With r2SCAN+rVV10, we obtain for PtS2 (P63mc) a molar heat capacity at constant volume at 50 K of 11.1 J/(mol K), a molar heat capacity at constant volume at 100 K of 30.0 J/(mol K), a molar heat capacity at constant volume at 200 K of 56.1 J/(mol K), a molar heat capacity at constant volume at 298 K of 65.1 J/(mol K), a molar heat capacity at constant volume at 600 K of 72.3 J/(mol K) and a molar heat capacity at constant volume at 1000 K of 73.8 J/(mol K). Measurements on PtS2 (P-3m1) find a heat capacity of 65.9 J/(mol K) (298.15 K). Calculations on the (110) CoNiZnGe surface (F-43m, No. 216) (6.0 Å thick) with PBEsol+DMFT yield a Sommerfeld constant of 10.244 mJ/(mol K²). With PBEsol+DMFT, we obtain for La2Ni2SnSiN2 (P4mm) a Sommerfeld constant of 9.760 mJ/(mol K²). With r2SCAN, we obtain for La8CoRh2Ir (P2/m, No. 10) a ΔE_hull of 51 meV per atom, an E_coh per atom of 4.97 eV per atom, an electronic density of states at the Fermi level N(EF) of 0.81 per eV per atom, a bare Sommerfeld coefficient of 22.8 mJ/(mol K²), a crystal density of 6.66 g/cc and a formation energy with SOC of -0.447 eV per atom. Calculations on Zn3V2O8 (Cmce) with r2SCAN, harmonic yield an upper-to-lower edge frequency ratio of the lowest phonon band gap (r2SCAN, 1 if no gap) of 1.29, a ZPVE (r²SCAN) of 68.9 meV per atom and a r²SCAN-calculated S_vib at 298 K of 255 J/(mol K). Calculations on InSbTe3 (P2_1/m, No. 11) with r2SCAN+rVV10 yield a molar heat capacity at constant volume at 50 K of 72.5 J/(mol K), a molar heat capacity at constant volume at 100 K of 106.5 J/(mol K), a molar heat capacity at constant volume at 200 K of 119.5 J/(mol K), a molar heat capacity at constant volume at 298 K of 122.5 J/(mol K), a molar heat capacity at constant volume at 600 K of 124.0 J/(mol K) and a molar heat capacity at constant volume at 1000 K of 124.5 J/(mol K). Calculations on MgTaV2O6 (P1, No. 1) with r2SCAN+U yield a S_vib(50 K) of 7 J/(mol K), a S_vib(100 K) of 32 J/(mol K), a S_vib(200 K) of 102 J/(mol K), a S_vib(298 K) of 169 J/(mol K), a S_vib(600 K) of 317 J/(mol K) and a S_vib(1000 K) of 439 J/(mol K). Calculations on CuSiAsS (R3m, No. 160) with r2SCAN yield a minimum optical phonon frequency ω_min at the Γ point (imaginary modes negative) of 69.90 cm^-1, an orientation-averaged linear thermal expansion coefficient αL(300 K) of 8.226 ×10⁻⁶ K⁻¹, a linear thermal expansion coefficient perpendicular to the c axis at 300 K of 7.119 ×10⁻⁶ K⁻¹, a linear thermal expansion coefficient parallel to the c axis at 300 K of 10.44 ×10⁻⁶ K⁻¹, an overall Grueneisen parameter (T = 300 K) of 1.097 and an isobaric heat capacity at 300 K of 88.44 J/(mol K).